Calculated properties

| crystal | symmetry | method | remark | result |
|---|---|---|---|---|
| YAgOTe | P3m1 | MACE-MPA-0 (machine-learned potential) | doubtful: it relaxed to a cell whose proportions differ from the given one's by over 8% | conventional cell volume 93.92 Å³; number of formula units Z 1 |
| In2NiPd9 | P4/mmm, tetragonal | DFT (PBEsol) | - | unit cell volume 179.3 Å³; number of atoms in the cell 12 |
| GdPdAl | P-62m | DFT (r2SCAN) | - | cell volume (9 atoms) 181.6 Å³ |
| CrHoTeO6 | P-31c, trigonal | r2SCAN+U | - | conventional cell volume 218.5 Å³; number of atoms in the cell 18; volume per atom 12.14 Å³ |
| PtV4 | C2/m, monoclinic | DFT (PBEsol) | - | cell volume V (Z = 2) 132.6 Å³ |
| BaMnAs | P4/nmm | rVV10 | - | unit cell volume 162.3 Å³; number of formula units Z 2 |
| Ba2FeTiO6 | P3m1 | r2SCAN+U | - | volume of the conventional unit cell 393.3 Å³; number of atoms in the cell 30; volume per atom 13.11 Å³ |
| Al2SrAs2 | R-3m, rhombohedral | r2SCAN+rVV10 | - | volume of the conventional unit cell (hexagonal axes) 368.4 Å³; number of formula units Z 3; volume per atom 24.56 Å³ |
| SnMgSSe | P-4m2 | DFT (r2SCAN) | - | conventional cell volume (Z = 2) 238.1 Å³ |
| TiCo6Sn3Si3 | P3m1 | PET-OMat-S (machine-learned potential) | - | volume of the unit cell (Z = 1) 181.1 Å³ |
| WRu8 | I4/mmm | PET-OMAD-S (machine-learned potential) | - | cell volume V (18 atoms) 245.2 Å³; volume per atom 13.62 Å³ |
| Be3MgO4 | Cm, monoclinic | DFT (r2SCAN) | - | volume of the unit cell 129.3 Å³; number of formula units Z 2 |
| ZnIn2SiN4 | Pm, monoclinic | DFT (PBEsol) | - | volume of the unit cell 103.7 Å³; number of atoms in the cell 8 |
| TaTi7Si8 | Pmmm | DFT (PBEsol) | - | unit cell volume (16 atoms) 229.6 Å³ |
| VNbF6 | R-3, rhombohedral | r2SCAN+rVV10 | - | volume of the conventional unit cell (hexagonal axes, 24 atoms) 319.7 Å³ |
| LuAgF4 | I4/mcm, tetragonal | DFT (r2SCAN) | - | unit-cell volume (24 atoms) 333.8 Å³ |
| RuNbK2O6 | P4/mmm, tetragonal | MACE-MPA-0 (machine-learned potential) | - | unit cell volume 128.6 Å³; number of formula units Z 1 |
| NiCaF6 | R-3, rhombohedral | DFT (PBEsol) | - | volume of the conventional unit cell (hexagonal axes, Z = 3) 307.3 Å³ |
| GaF3 | R-3c | DFT (PBEsol) | - | volume of the conventional unit cell (hexagonal axes, 24 atoms) 282.4 Å³; volume per atom 11.76 Å³ |
| SrLiPo3 | P4/nmm, tetragonal | r2SCAN+rVV10 | - | cell volume 336.4 Å³; number of formula units Z 2; volume per atom 33.64 Å³ |
| TiCdAs2 | R3m, rhombohedral | PET-OMAD-S (machine-learned potential) | - | unit cell volume (hexagonal axes) 288.8 Å³; number of atoms in the cell 12 |
| α-TiNBr | Pmmn | rev-vdW-DF2 | - | volume of the unit cell 110.0 Å³; number of atoms in the cell 6; volume per atom 18.34 Å³ |
| CaZrO3 | I4/mcm | DFT (r2SCAN) | - | unit cell volume (Z = 4) 263.6 Å³ |
| CoZn | P63/mmc | PET-OMat-S (machine-learned potential) | - | cell volume V 49.01 Å³; number of atoms in the cell 4; volume per atom 12.25 Å³ |
| Cu3Ca2 | P-3m1, trigonal | r2SCAN+rVV10 | - | volume of the unit cell (5 atoms) 116.6 Å³ |
| Al2AsSb | P-4m2, tetragonal | SCAN+rVV10 | - | unit cell volume 103.4 Å³; number of formula units Z 1 |
| Cu5VO6(AsO4) | P21/c | r2SCAN+U | - | conventional cell volume 784.0 Å³; number of atoms in the cell 68 |
| CuAu-ordered GaAlN2 | - | DFT (PBEsol) | - | unit cell volume 43.68 Å³; number of formula units Z 1 |
| Ti3N4 | C2/m | PET-OMAD-S (machine-learned potential) | - | unit-cell volume (Z = 2) 145.6 Å³ |
| HeAlF3 | P-62m, hexagonal | r2SCAN+rVV10 | - | unit cell volume (Z = 3) 152.7 Å³ |
| HfS2 | Fd-3m, cubic | PET-MAD-S 1.6 (machine-learned potential) | - | unit cell volume 1111 Å³; number of formula units Z 16; volume per atom 23.14 Å³ |
| In | Cmcm, orthorhombic | SevenNet-0 (machine-learned potential) | - | unit-cell volume (4 atoms) 110.6 Å³ |